With r2SCAN, we obtain for the (001) surface of Ba3In2O5F2 (I4/mmm) (ending in F over Ba) an outer atoms move out from slab middle (F) of -0.11 Å.

Calculations on the (101) face of tetragonal ErTiGe (P4/nmm) (top layer half a plane of Ge, then Ti) with r2SCAN yield an outer atoms move out from slab middle (Ge) of -0.16 Å.

Calculations on the (112) face of scheelite-type AgTcO₄ (top layer O, then O, O and O) with r2SCAN yield an outer atoms move out from slab middle (O) of 0.12 Å.

With r2SCAN+U, we obtain for the (001) face of orthorhombic NaUO₃ (Pnma) (top layer 2 O, then O) an outer atoms move out from slab middle (O) of -0.31 Å.

With r2SCAN, we obtain for the (10-11) face of hexagonal C40 TiSi₂ (top layer half a plane of Si, then Si) an outer atoms move out from slab middle (Si) of -0.57 Å.

With r2SCAN, we obtain for the (001) surface of CaAl2Se2S2 (Cccm) (ending in half a plane of Ca over Se) an outer atoms move out from slab middle (Ca) of -0.74 Å.

Calculations on the (100) surface of β-TiFeH (Pmma) (ending in half a plane of H over TiFe) with r2SCAN yield an outer atoms move out from slab middle (H) of -0.05 Å.

With r2SCAN, we obtain for the (001) surface of BaMg2(BO3)2 (P-1) (ending in half a plane of Ba over O) an outer atoms move out from slab middle (Ba) of -0.41 Å.